Calculated properties

Q: What does r2SCAN give for the (101) surface of ScRuSi (space group Pnma)?
A: The work function is 3.49 eV.

Task: estimate the r2SCAN result for cubic Al4ScY(100) surface (space group F-43m, no. 216) (terminated by half a layer of Y over 2 Al).
Answer: work function 3.24 eV

Task: estimate the MS1 result for a slab model of the (010) surface of AuInTe3Zr (about 8 Å thick (on the ordered crystal's own axes), with Ag for the outermost In).
Answer: work function 4.18 eV

Task: estimate the r2SCAN result for tetragonal As2V3(110) surface (space group P4/m, no. 83) (terminated by half a layer of V over 2 As).
Answer: work function 3.85 eV

Q: What does r2SCAN give for the (011) surface of Sr3Si4P6 (space group P21/m) (ending in Sr over Sr and SiP2)?
A: The work function is 3.91 eV.

Q: What does r2SCAN give for the (012) surface of Y4AgS2 (space group Cmcm)?
A: The work function is 3.52 eV.

Q: What does r2SCAN give for the (110) surface of L12 Pt3In (space group Pm-3m)?
A: The work function is 4.72 eV.

Task: estimate the r2SCAN result for the (100) surface of Hf2Au3 (space group P4/nmm) (3.5 Å film).
Answer: work function 4.11 eV

Task: estimate the HSE06 result for a slab model of the (100) surface of Au2Cu8Ge (about 13 Å thick (on the ordered crystal's own axes), with Ag for the outermost Au).
Answer: work function 4.55 eV